Simulation summary

Task: estimate the PBEsol+DMFT result for HfCoZn (Cmcm, orthorhombic) (uniaxial strain ε = -0.75% along [100]).
Answer: largest long-lived d-shell local moment in the paramagnetic state 0.091 Bohr magnetons, largest instantaneous d-shell moment m_inst 1.394 Bohr magnetons and mass enhancement factor 1.161

Q: What does PBEsol+DMFT give for Ti4Fe (I4/m, tetragonal) (P = 6 GPa)?
A: The largest long-lived d-shell local moment in the paramagnetic state is 0.166 Bohr magnetons, the largest instantaneous d-shell moment m_inst is 1.662 Bohr magnetons and the mass enhancement factor is 1.199.

Task: estimate the PBEsol+DMFT result for a Pb-on-La substitution (Pb_{La}) in low-temperature orthorhombic La2NiO4 (dopant: Pb, 12.5%).
Answer: largest long-lived d-shell local moment in the paramagnetic state 1.572 Bohr magnetons and largest instantaneous d-shell moment m_inst 1.732 Bohr magnetons

Q: What does PBEsol+DMFT give for Fe6CoMn2Ni3 (P4mm, tetragonal)?
A: The largest long-lived d-shell local moment in the paramagnetic state is 2.073 Bohr magnetons and the largest instantaneous d-shell moment m_inst is 2.510 Bohr magnetons.

Task: estimate the PBEsol+DMFT result for the (010) surface of CoPdNi3 (Cm) (3.8 Å film).
Answer: largest long-lived d-shell local moment in the paramagnetic state 1.817 Bohr magnetons and largest instantaneous d-shell moment m_inst 1.957 Bohr magnetons

Q: What does PBEsol+DMFT give for Ir7Ni (Fm-3m) (+3% uniaxial strain along [110])?
A: The largest long-lived d-shell local moment in the paramagnetic state is 0.329 Bohr magnetons, the largest instantaneous d-shell moment m_inst is 1.040 Bohr magnetons and the mass enhancement factor is 1.194.

Q: What does PBEsol+DMFT give for Ruddlesden–Popper Sr3V2O7 (P = 4.5 GPa)?
A: The largest long-lived d-shell local moment in the paramagnetic state is 0.430 Bohr magnetons, the largest instantaneous d-shell moment m_inst is 1.573 Bohr magnetons and the mass enhancement factor is 1.683.

Q: What does PBEsol+DMFT give for Ta7Rh6 (R-3m, rhombohedral)?
A: The largest long-lived d-shell local moment in the paramagnetic state is 0.055 Bohr magnetons, the largest instantaneous d-shell moment m_inst is 1.261 Bohr magnetons and the mass enhancement factor is 1.029.

Q: What does PBEsol+DMFT give for MoB3 (R-3m, rhombohedral)?
A: The largest long-lived d-shell local moment in the paramagnetic state is 0.000 Bohr magnetons, the largest instantaneous d-shell moment m_inst is 1.714 Bohr magnetons and the mass enhancement factor is 1.043.

Q: What does PBEsol+DMFT give for CoAu2CuSn2 (Immm, orthorhombic) (uniaxial ε_[100] = +1.5%, ε⊥ = 0) (remark: not the ground state)?
A: The largest long-lived d-shell local moment in the paramagnetic state is 0.662 Bohr magnetons, the largest instantaneous d-shell moment m_inst is 1.506 Bohr magnetons and the mass enhancement factor is 1.741.

Q: What does PBEsol+DMFT give for Sc2Mn4SiGeC2 (Amm2, orthorhombic) (applied [100]–[001] shear of +2.25%)?
A: The largest long-lived d-shell local moment in the paramagnetic state is 1.108 Bohr magnetons, the largest instantaneous d-shell moment m_inst is 2.200 Bohr magnetons and the mass enhancement factor is 2.342.

Q: What does PBEsol+DMFT give for BaTi2ZrO6 (P4/mmm, tetragonal)?
A: The largest long-lived d-shell local moment in the paramagnetic state is 0.127 Bohr magnetons, the largest instantaneous d-shell moment m_inst is 1.208 Bohr magnetons and the mass enhancement factor is 1.110.

Q: What does PBEsol+DMFT give for the (10-11) facet of V2S3 (R-3c, rhombohedral) (7.0 Å thick film)?
A: The largest long-lived d-shell local moment in the paramagnetic state is 1.484 Bohr magnetons and the largest instantaneous d-shell moment m_inst is 2.219 Bohr magnetons.

Q: What does PBEsol+DMFT give for Na2InRhO4 (P2/m, monoclinic)?
A: The largest long-lived d-shell local moment in the paramagnetic state is 0.026 Bohr magnetons and the largest instantaneous d-shell moment m_inst is 0.992 Bohr magnetons.

Task: estimate the PBEsol+DMFT result for Fe4IrAl5 (P4/mmm, tetragonal) (biaxial ε∥ = -0.8%, (001) plane).
Answer: largest long-lived d-shell local moment in the paramagnetic state 0.581 Bohr magnetons, largest instantaneous d-shell moment m_inst 1.719 Bohr magnetons and mass enhancement factor 1.658

Q: What does PBEsol+DMFT give for K2FeFCl4 (P4/mmm) (remark: not the ground state)?
A: The largest long-lived d-shell local moment in the paramagnetic state is 4.769 Bohr magnetons and the largest instantaneous d-shell moment m_inst is 4.790 Bohr magnetons.

Q: What does PBEsol+DMFT give for Fe4Co5 (I4/mmm, tetragonal)?
A: The largest long-lived d-shell local moment in the paramagnetic state is 1.561 Bohr magnetons, the largest instantaneous d-shell moment m_inst is 2.288 Bohr magnetons and the mass enhancement factor is 2.793.

Q: What does PBEsol+DMFT give for NiAlAs (F-43m)?
A: The largest long-lived d-shell local moment in the paramagnetic state is 0.033 Bohr magnetons, the largest instantaneous d-shell moment m_inst is 0.943 Bohr magnetons and the mass enhancement factor is 1.091.

Task: estimate the PBEsol+DMFT result for SrFeO2Cl (C2/m, monoclinic) (remark: not the ground state).
Answer: largest long-lived d-shell local moment in the paramagnetic state 4.709 Bohr magnetons and largest instantaneous d-shell moment m_inst 4.736 Bohr magnetons

Task: estimate the PBEsol+DMFT result for Cr2P (Pnma).
Answer: largest long-lived d-shell local moment in the paramagnetic state 1.014 Bohr magnetons, largest instantaneous d-shell moment m_inst 2.220 Bohr magnetons and mass enhancement factor 2.100